crystal  symmetry  functional  result  expt.
As1 Ga3 Te3  Cm  r²SCAN+rVV10  energy above the hull (EAH) 22 meV/atom; cohesive energy (E_coh) 3.19 eV atom⁻¹; N(EF) 0.006 per eV per atom; Sommerfeld constant without mass enhancement 0.098 mJ/(mol K²); mass density 5.59 g cm⁻³; E_form (SOC) -0.372 eV atom⁻¹  -
Mo1 S1 Se2 Te1 W1  P3m1  r²SCAN+rVV10  energy above the hull (EAH) 80 meV/atom; cohesive energy (E_coh) 4.80 eV atom⁻¹; N(EF) 0.06 per eV per atom; Sommerfeld constant without mass enhancement 0.90 mJ/(mol K²); mass density 7.83 g cm⁻³; E_form (SOC) -0.554 eV atom⁻¹  -
IrCu5Zn6  Cmmm  r²SCAN  energy above the hull (EAH) 33 meV/atom; cohesive energy (E_coh) 3.08 eV atom⁻¹; N(EF) 0.32 per eV per atom; Sommerfeld constant without mass enhancement 8.9 mJ/(mol K²); mass density 9.83 g cm⁻³; E_form (SOC) -0.128 eV atom⁻¹  -
Au2 Ga2 Mg1 Sr1  P-3m1  r²SCAN  energy above the hull (EAH) 0.0 meV/atom; cohesive energy (E_coh) 3.32 eV atom⁻¹; N(EF) 0.30 per eV per atom; Sommerfeld constant without mass enhancement 4.26 mJ/(mol K²); mass density 8.34 g cm⁻³; E_form (SOC) -0.660 eV atom⁻¹  -
Cu1 Rh1 Si2 Zr1  I-4m2  r²SCAN  energy above the hull (EAH) 0.0 meV/atom; cohesive energy (E_coh) 5.66 eV atom⁻¹; N(EF) 0.46 per eV per atom; Sommerfeld constant without mass enhancement 5.45 mJ/(mol K²); mass density 7.08 g cm⁻³  -
Ga1 Ru4 Zr3  P4/mmm  r²SCAN  energy above the hull (EAH) 27 meV/atom; cohesive energy (E_coh) 6.29 eV atom⁻¹; N(EF) 0.23 per eV per atom; Sommerfeld constant without mass enhancement 4.40 mJ/(mol K²); mass density 9.47 g cm⁻³  -
Ba1 Mg3 Pd2  Cmcm  r²SCAN  energy above the hull (EAH) 56 meV/atom; cohesive energy (E_coh) 3.03 eV atom⁻¹; N(EF) 0.57 per eV per atom; Sommerfeld constant without mass enhancement 8.04 mJ/(mol K²); mass density 5.00 g cm⁻³  -
Mg1 Pd12 Sc3  P4/mmm  r²SCAN  energy above the hull (EAH) 3 meV/atom; cohesive energy (E_coh) 4.70 eV atom⁻¹; N(EF) 0.71 per eV per atom; Sommerfeld constant without mass enhancement 26.9 mJ/(mol K²); mass density 9.57 g cm⁻³  -
Ni1 Pt2 Sc1  P4/mmm  r²SCAN  energy above the hull (EAH) 0.0 meV/atom; cohesive energy (E_coh) 5.95 eV atom⁻¹; N(EF) 0.51 per eV per atom; Sommerfeld constant without mass enhancement 4.84 mJ/(mol K²); mass density 13.9 g cm⁻³; E_form (SOC) -0.917 eV atom⁻¹  -
Ga2 Hf1 Ir1  Cmcm  r²SCAN  energy above the hull (EAH) 49 meV/atom; cohesive energy (E_coh) 5.49 eV atom⁻¹; N(EF) 0.34 per eV per atom; Sommerfeld constant without mass enhancement 3.24 mJ/(mol K²); mass density 12.93 g cm⁻³; E_form (SOC) -0.698 eV atom⁻¹  -
Cs2CmCl8  C2/m  r²SCAN+rVV10  energy above the hull (EAH) 122 meV/atom; cohesive energy (E_coh) 3.26 eV atom⁻¹; N(EF) 0.46 per eV per atom; Sommerfeld constant without mass enhancement 1.30 ×10⁻⁴ k_B/K per atom; mass density 3.58 g cm⁻³; total magnetic moment 6 μB per formula unit  -
Eu1 Zn1  Pm-3m  r²SCAN  energy above the hull (EAH) 0.0 meV/atom; cohesive energy (E_coh) 2.12 eV atom⁻¹; N(EF) 0.72 per eV per atom; Sommerfeld constant without mass enhancement 3.38 mJ/(mol K²); mass density 7.02 g cm⁻³  -
Ge2 S3 Te1 Y6  C2/m  r²SCAN  energy above the hull (EAH) 52 meV/atom; cohesive energy (E_coh) 5.42 eV atom⁻¹; N(EF) 0.28 per eV per atom; Sommerfeld constant without mass enhancement 7.8 mJ/(mol K²); mass density 5.18 g cm⁻³; E_form (SOC) -1.782 eV atom⁻¹  -
ScMg5Cu6  Cmmm  r²SCAN  energy above the hull (EAH) 69 meV/atom; cohesive energy (E_coh) 3.09 eV atom⁻¹; N(EF) 0.36 per eV per atom; Sommerfeld constant without mass enhancement 10.2 mJ/(mol K²); mass density 4.87 g cm⁻³  -
Ag1 B1 Pt4  C2/c  r²SCAN  energy above the hull (EAH) 73 meV/atom; cohesive energy (E_coh) 5.44 eV atom⁻¹; N(EF) 0.36 per eV per atom; Sommerfeld constant without mass enhancement 5.10 mJ/(mol K²); mass density 17.09 g cm⁻³; E_form (SOC) -0.112 eV atom⁻¹  -
Ag5 F8  C2/m  r²SCAN  energy above the hull (EAH) 55 meV/atom; cohesive energy (E_coh) 2.87 eV atom⁻¹; N(EF) 0.23 per eV per atom; Sommerfeld constant without mass enhancement 7.0 mJ/(mol K²); mass density 5.73 g cm⁻³  -
MnPdRhSe4  Cm  r²SCAN  energy above the hull (EAH) 85 meV/atom; cohesive energy (E_coh) 3.79 eV atom⁻¹; N(EF) 0.31 per eV per atom; Sommerfeld constant without mass enhancement 5.11 mJ/(mol K²); mass density 6.90 g cm⁻³  -
Co4 Pt5  I4/mmm  r²SCAN  energy above the hull (EAH) 38 meV/atom; cohesive energy (E_coh) 5.36 eV atom⁻¹; N(EF) 0.60 per eV per atom; Sommerfeld constant without mass enhancement 12.69 mJ/(mol K²); mass density 16.42 g cm⁻³; E_form (SOC) -0.093 eV atom⁻¹  -
Pa1 Pt5  F-43m  r²SCAN  energy above the hull (EAH) 0.0 meV/atom; cohesive energy (E_coh) 6.61 eV atom⁻¹; N(EF) 0.38 per eV per atom; Sommerfeld constant without mass enhancement 5.34 mJ/(mol K²); mass density 19.23 g cm⁻³; E_form (SOC) -0.799 eV atom⁻¹  -
Ga1 In2 Mg1 Sn2  Ibam  r²SCAN  energy above the hull (EAH) 81 meV/atom; cohesive energy (E_coh) 2.64 eV atom⁻¹; N(EF) 0.32 per eV per atom; Sommerfeld constant without mass enhancement 4.56 mJ/(mol K²); mass density 6.13 g cm⁻³; E_form (SOC) 0.009 eV atom⁻¹  -
Co1 Fe1 Ir1 Rh1  Pmmm  r²SCAN  energy above the hull (EAH) 67 meV/atom; cohesive energy (E_coh) 5.55 eV atom⁻¹; N(EF) 0.56 per eV per atom; Sommerfeld constant without mass enhancement 5.32 mJ/(mol K²); mass density 13.08 g cm⁻³; E_form (SOC) -0.059 eV atom⁻¹  -
Hf5 Mn1 Rh4  P4/mmm  r²SCAN  energy above the hull (EAH) 49 meV/atom; cohesive energy (E_coh) 6.42 eV atom⁻¹; N(EF) 0.59 per eV per atom; Sommerfeld constant without mass enhancement 13.9 mJ/(mol K²); mass density 13.37 g cm⁻³; E_form (SOC) -0.745 eV atom⁻¹  -
C2 Cu1 S1 Zr4  P-6m2  r²SCAN  energy above the hull (EAH) 94 meV/atom; cohesive energy (E_coh) 6.60 eV atom⁻¹; N(EF) 0.55 per eV per atom; Sommerfeld constant without mass enhancement 10.32 mJ/(mol K²); mass density 6.36 g cm⁻³  -
DyAl3  R-3m  r²SCAN  energy above the hull (EAH) 0.0 meV/atom; N(EF) 0.29 per eV per atom; Sommerfeld constant without mass enhancement 2.76 mJ/(mol K²); mass density 5.27 g cm⁻³  DyAl3 (phase not stated): density = 5.267 g/cm³ (X-ray density)